First-principles data

compound	symmetry	theory	remark	result
BaAl3	Cmcm	r²SCAN	-	shear modulus G 35 GPa; modulus of elasticity in tension 84 GPa
Sr2Pt4AuIn3	P-4m2	r²SCAN	metallic, and in good metals electrons carry most of the heat	ratio of bulk modulus to shear modulus 4.56; speed of longitudinal sound waves 3.30 km/s; transverse acoustic velocity 1.36 km/s; average sound velocity 1.54 km/s; Debye temperature θ_D 162 K; κ_min 0.42 W/m-K
Li2CeS3	C2/m	r²SCAN	-	E_above_hull 18 meV per atom; energy of cohesion 4.43 eV atom⁻¹; mass per unit volume 3.41 g/cc
cubic SrO (100)/cubic ZnS (110) interface	-	r2SCAN+rVV10	-	interfacial work of separation 0.746 J/m^2; d_min (film–substrate) 1.97 Å; interface dipole -2.34 eV
tetragonal CoKO2	No. 129	r2SCAN+U	-	electric field gradient V_zz at K 2.67 ×10²¹ V/m²; quadrupole asymmetry parameter for potassium 0.02; size of the K NMR quadrupolar coupling C_Q 3.90 MHz; frequency of the uppermost K NQR line 1.95 MHz; electric field gradient V_zz at Co 12.7 ×10²¹ V/m²; quadrupole asymmetry parameter for cobalt 0.07
B2 MnNi	No. 221	PBEsol+DMFT	-	maximum long-time d-shell magnetic moment in the paramagnetic phase 3.638 μ_B; maximum short-time (τ = 0) d-shell moment 3.770 μ_B
orthorhombic LuLiRb2Sb2	No. 72	r2SCAN+rVV10	-	electron effective mass m_n* (density of states) 2.3 mₑ; CB effective density of states at 300 K 9e+19 cm⁻³; energy of the next conduction band above the lowest one 0.18 eV; hole effective mass 0.83 mₑ; hole DOS effective mass 1.5 mₑ; effective density of states at the valence band edge at 300 K 4.8e+19 cm⁻³
glassy ZnO-In2O3-WO3 (molar ratio 59.2:18.3:22.5)	-	r2SCAN+rVV10	a learned potential made the glass	dens. 6.37 g/cc
monoclinic LiPr2C2N4F3	No. 15	r2SCAN shifted to the HSE06 gap	-	refractive index n (λ → ∞) 1.92; electronic contribution to the dielectric constant 3.67; real part of the complex refractive index at 589 nm 1.95; long-wavelength refractive-index anisotropy 0.463; birefringence Δn at 589 nm 0.506; Abbe coefficient 34
monoclinic SnGeS3	No. 14	r2SCAN+rVV10	-	formation energy per atom -0.45 eV atom⁻¹
rhombohedral TlKSe	No. 160	DD-r2SCANH with spin-orbit coupling	-	calculated bandgap 2.25 eV
SnSe2/BiBrTe bilayer	-	r2SCAN+rVV10 with HSE06 band edges	-	E_c(SnSe2) - E_c(BiBrTe) -0.500 eV